Calculated properties

* In2RhY6 in P-62m, No. 189, neutral yttrium vacancy (13-fold site), relative to the pure elements, supercell of 27 atoms: DFT-HSE06 (remark: doubtful: it includes the strain energy of another functional's geometry) formation energy E_f 1.98 eV
* Ag2KCs2F7 in I4/mmm, No. 139: DFT-r2SCAN interband ε2 at 3 eV 0.04, interband ε2 at 5 eV 0.02
* (0 1 0) Au3Sc surface in Pmmn, No. 59, terminated by half a plane of ScAu, with 2 Au beneath: DFT-r2SCAN directionally averaged tensile surface stress 1.1 N/m
* Ga4MgO7 in C2/c, No. 15, for T = 600 K: DFT-r2SCAN a-axis lattice thermal conductivity of a single 100 nm grain 2.4 W/m-K, lattice contribution to the thermal conductivity along b within one grain of size 100 nm 2.0 W/m-K, lattice thermal conductivity along the c axis within a single 100 nm grain 3.6 W/m-K
* Sr-hardystonite (distrontium zinc disilicate): DFT-r2SCAN (remark: signs depend on the cell's orientation) piezoelectric modulus d14 1.4 pC/N, piezoelectric modulus d36 -1.7 pC/N
* Al8FeMn7 in Fd-3m, No. 227, two solute atoms far from each other: DFT-r2SCAN DOS near EF (about ±0.4 eV) 0.555 states/eV per atom, spin polarisation near the Fermi level -41.78 %, total magnetization of the cell 49.39 μB, max. atomic spin moment ms 3.338 μB
* Pd2AgCu3 in P4/mmm: DFT-HSE06 lowest q = 0 optical phonon frequency ν_opt (minus sign if imaginary) 97.30 cm^-1
* Al2Pt3Ni in Cmmm, No. 65: DFT-r2SCAN abs. cross section per particle volume (small sphere in water, 400–700 nm) 15 μm²/μm³, abs. cross section per particle volume (small sphere in water, 700–1350 nm) 4.2 μm²/μm³
* non-crystalline Sb0.55Se0.32In0.13: r2SCAN+rVV10 (remark: a learned potential made the glass; this method failed its lab check; its conductivities tend to be low) κAF(300 K) 0.180 W/m-K, thermal diffusivity D at room temperature 0.135 mm²/s
* CsAsTe2 in R3m, No. 160: DFT-PBEsol lowest q = 0 optical phonon frequency ν_opt (minus sign if imaginary) 48.89 cm^-1
* Cs2TlCl5 in I4mm, +1.5% uniaxial strain along [110]: DFT-PBEsol hole effective mass (harmonic mean over directions) 1.991 m₀, ΔE vs. the undeformed cell 0.175 meV/atom, axial stress under uniaxial loading (tensile positive) 0.142 GPa
* AgErP2Se6 in P-31c, No. 163: r2SCAN+rVV10 ΔHf -0.67 eV atom⁻¹
* Al2NP in Pmc21, No. 26, at 4 GPa: DFT-r2SCAN unit cell dimension a 3.434 Å, b-axis lattice constant 5.983 Å, c-axis lattice parameter 5.565 Å, theoretical density 2.873 g/cm3, mean nearest-neighbour distance 2.007 Å, shortest Al–neighbor distance in the first coordination shell 1.895 Å
* Be2SiCN4 in I-42m, No. 121: DFT-r2SCAN ΔHf -0.81 eV atom⁻¹
* MoRb3O3F3 in R3, No. 146: MACE-MPA-0 (machine-learned potential) GH 12.13 GPa, E_Hill 31.86 GPa, C11 47.46 GPa, C12 23.62 GPa, C13 21.00 GPa, C33 34.17 GPa
* ThKF5 in C2/c, No. 15: DFT-r2SCAN nearest-neighbour Th–F distance 2.22 Å, nearest-neighbour K–F distance 2.74 Å